{"compound": "Y₅TaN₆", "space_group": "C2/m", "method": "r²SCAN", "resistivity times mean free path along worst axis [×10⁻¹⁶ Ω m²]": 19.9}
{"compound": "KAcSnS4", "space_group": "P21/m", "method": "r2SCAN+rVV10 shifted to the HSE06 gap", "refractive index at 589 nm (at 29° from c)": 2.22, "refractive index at 589 nm (along b)": 2.27, "refractive index at 589 nm (at 12° from a)": 2.32}
{"compound": "Cu₂P₇", "space_group": "C2/m", "system": "Ti_P defect", "method": "r2SCAN, against HSE06's band edges", "defect's donor level, below the conduction-band bottom [eV]": 1.27, "defect's acceptor level, above the valence-band top [eV]": 0.95, "defect's deepest level, from the nearer band edge [eV]": 0.34}
{"compound": "AgTeO₂(NO₃)", "space_group": "Pbcn", "method": "GW (G0W0 from r2SCAN)", "quasiparticle weight at valence top": 0.75}
{"compound": "LaCo₄Ge₆", "space_group": "I4̄2m", "method": "r²SCAN", "mean interband ε2 from 800 to 2500 nm": 15}
{"compound": "Tl₂TaCl₂Br₄", "space_group": "C2/m", "method": "PBEsol", "energy of formation [eV per atom]": -1.05}
{"compound": "Ba₄Zn₃F₁₄", "space_group": "P6̄2m", "system": "electrons in the conduction band", "method": "HSE06 + spin-orbit coupling", "Seebeck coefficient at 900 K (doping 1e+18 per cm³) [μV/K]": -563, "Seebeck coefficient at 900 K (doping 1e+19 per cm³) [μV/K]": -366, "Seebeck coefficient at 900 K (doping 1e+20 per cm³) [μV/K]": -179}
{"compound": "C₄H₄O₂", "space_group": "P1̄", "method": "GLLB-SC", "remark": "doubtful", "mean electron mass [electron masses]": 4.88}
{"compound": "ScGa2Si", "space_group": "P4/mmm", "method": "r²SCAN", "energy of formation [eV per atom]": -0.38}
{"compound": "SnSi₃CGe₃", "space_group": "P3m1", "method": "rMS-RPBEl", "density of states within about 0.2 eV of the Fermi level [states/eV per atom]": 0.038}
{"compound": "LiSr₄Si₄N₈F", "space_group": "P4nc", "system": "600 K", "method": "r²SCAN", "median free path (heat carriers) [nm]": 29, "median speed (heat carriers) [km/s]": 3.8, "median lifetime (heat carriers) [ps]": 5.6}
{"compound": "MgNiGeO4", "space_group": "Imma", "system": "at 600 K", "method": "r2SCAN+U", "lattice thermal conductivity [W/(m K)]": 14, "isotopically pure lattice thermal conductivity [W/(m K)]": 15, "lattice thermal conductivity in 100 nm grains [W/(m K)]": 8.6, "lattice thermal diffusivity [mm²/s]": 3.8, "isochoric heat capacity [MJ/(m³ K)]": 3.78, "heat capacity weighted anharmonic linewidth percent of frequency": 2.1}
{"compound": "HfCuAuZn", "space_group": "F-43m", "method": "r²SCAN", "nearest neighbours (Cu–Zn) [Å]": 2.75, "nearest neighbours (Hf–Au) [Å]": 2.75, "nearest neighbours (Hf–Cu) [Å]": 2.75}
{"compound": "MgZrTi3S8", "space_group": "R-3m", "method": "r²SCAN", "states at the Fermi level [per eV per atom]": 0.35}
{"compound": "BaPbLu₄O₈", "space_group": "Amm2", "system": "ε_biax = -3% in the (001) plane", "method": "r²SCAN", "lowest optical phonon at the zone centre (negative if imaginary) [cm⁻¹]": 25.66, "mean electronic relative permittivity": 4.610, "long-wavelength refractive index (mean over directions)": 2.147}
{"compound": "Ca₃Ir₂Ge₂", "space_group": "Pbcm", "method": "r²SCAN", "shear modulus [GPa]": 41, "Young's modulus [GPa]": 104}